First-principles data

r²SCAN+rVV10 predicts that ScRb<sub>6</sub>S<sub>4</sub> [P6<sub>3</sub>mc] has a Sc 3d PDOS at E<sub>F</sub> (states/eV/Sc atom) of 0.11 and a S 3p PDOS at E<sub>F</sub> (states/eV/S atom) of 0.011.
r2SCAN predicts that Os<sub>4</sub>PrB<sub>4</sub> [P4<sub>2</sub>/n] has a Pr 5d PDOS at E<sub>F</sub> (states/eV/Pr atom) of 0.30, an Os 5d PDOS at E<sub>F</sub> (states/eV/Os atom) of 1.20 and a B 2p PDOS at E<sub>F</sub> (states/eV/B atom) of 0.18.
r2SCAN predicts that Pd<sub>4</sub>ZrAs<sub>2</sub> [P4<sub>2</sub>/mnm] has a Zr 4d PDOS at E<sub>F</sub> (states/eV/Zr atom) of 1.77, a Pd 4d PDOS at E<sub>F</sub> (states/eV/Pd atom) of 0.53, an As 4s PDOS at E<sub>F</sub> (states/eV/As atom) of 0.058 and an As 4p PDOS at E<sub>F</sub> (states/eV/As atom) of 0.46.
r2SCAN gives SnAu<sub>6</sub>Sr<sub>2</sub>Si [Pmmn] a Sr 4d PDOS at E<sub>F</sub> (states/eV/Sr atom) of 0.47, an Au 5d PDOS at E<sub>F</sub> (states/eV/Au atom) of 0.056, a Sn 5s PDOS at E<sub>F</sub> (states/eV/Sn atom) of 0.093, a Sn 5p PDOS at E<sub>F</sub> (states/eV/Sn atom) of 0.26 and a Si 3p PDOS at E<sub>F</sub> (states/eV/Si atom) of 0.30.
r2SCAN predicts that Zn<sub>6</sub>Y<sub>5</sub>Ca [Cmmm] has a Ca 3d PDOS at E<sub>F</sub> (states/eV/Ca atom) of 0.46, an Y 4d PDOS at E<sub>F</sub> (states/eV/Y atom) of 1.12 and a Zn 3d PDOS at E<sub>F</sub> (states/eV/Zn atom) of 0.014.
r²SCAN+U gives CuPtO2 [Pmmm] a Cu 3d PDOS at E<sub>F</sub> (states/eV/Cu atom) of 0.49, a Pt 5d PDOS at E<sub>F</sub> (states/eV/Pt atom) of 0.42 and an O 2p PDOS at E<sub>F</sub> (states/eV/O atom) of 0.16.
r2SCAN gives TaRu2P [Cmcm] a Ta 5d PDOS at E<sub>F</sub> (states/eV/Ta atom) of 0.21, a Ru 4d PDOS at E<sub>F</sub> (states/eV/Ru atom) of 0.55 and a P 3p PDOS at E<sub>F</sub> (states/eV/P atom) of 0.049.
r2SCAN gives Nb2V4Ga3C3 [C2/c] a Nb 4d PDOS at E<sub>F</sub> (states/eV/Nb atom) of 0.66, a V 3d PDOS at E<sub>F</sub> (states/eV/V atom) of 1.12, a Ga 4s PDOS at E<sub>F</sub> (states/eV/Ga atom) of 0.010, a Ga 4p PDOS at E<sub>F</sub> (states/eV/Ga atom) of 0.15 and a C 2p PDOS at E<sub>F</sub> (states/eV/C atom) of 0.055.